Simulation summary

1. ZnNiFe4O8 [R3m], temp. 600 K: r2SCAN+U wavenumber below which modes carry 50% of the heat in a polycrystal with 100 nm grains 87 cm^-1, wavenumber below which modes carry 90% of the heat in a polycrystal with 100 nm grains 238 cm^-1
2. thorium oxysulfide [P4/nmm], temp. 600 K: r2SCAN wavenumber below which modes carry 50% of the heat in a polycrystal with 100 nm grains 91 cm^-1, wavenumber below which modes carry 90% of the heat in a polycrystal with 100 nm grains 372 cm^-1
3. orthoferrite TbFeO3, temp. 600 K: r2SCAN+U wavenumber below which modes carry 50% of the heat in a polycrystal with 100 nm grains 68 cm^-1, wavenumber below which modes carry 90% of the heat in a polycrystal with 100 nm grains 325 cm^-1
4. SrLaNiRuO6 [Pc], temp. 300 K: r2SCAN+U wavenumber below which modes carry 50% of the heat in a polycrystal with 100 nm grains 63 cm^-1, wavenumber below which modes carry 90% of the heat in a polycrystal with 100 nm grains 211 cm^-1
5. Sr2HoRuO6 [P2_1/c], temp. 600 K: r2SCAN wavenumber below which modes carry 50% of the heat in a polycrystal with 100 nm grains 63 cm^-1, wavenumber below which modes carry 90% of the heat in a polycrystal with 100 nm grains 210 cm^-1